Calculated properties

Within r2SCAN, La6O8(O2) in Cm is found to have a magnetization M of 0.00 μ_B/atom.
Sr2AlVO6 in Fm-3m was studied in r2SCAN, where its magnetization M equals 0.00 μ_B/atom.
MgMoO4 in P2/c was studied in r2SCAN+rVV10, where its magnetization M equals 0.00 μ_B/atom.
CrVCl2F4 in C2/c was studied in r2SCAN+U, where its magnetization M equals 0.00 μ_B/atom.
Within r2SCAN, LiSbF6 in R-3 is found to have a magnetization M of 0.00 μ_B/atom.
Th2ReOs3 in Amm2 was studied in r2SCAN, where its magnetization M equals 0.00 μ_B/atom.
Within r2SCAN+rVV10, Na2ZnBr4 in Pc is found to have a magnetization M of 0.00 μ_B/atom.
half-Heusler TiIrAs was studied in r2SCAN+rVV10, where its magnetization M equals 0.00 μ_B/atom.
Within r2SCAN, SrCuN in Pmmm is found to have a magnetization M of 0.00 μ_B/atom.
SrMgBi2 in I4/mmm was studied in r2SCAN, where its magnetization M equals 0.00 μ_B/atom.
Within r2SCAN+rVV10, KHf3Bi5 in P6/mmm is found to have a magnetization M of 0.00 μ_B/atom.
Al2VO4(PO4) in Amm2 was studied in r2SCAN, where its magnetization M equals 0.00 μ_B/atom.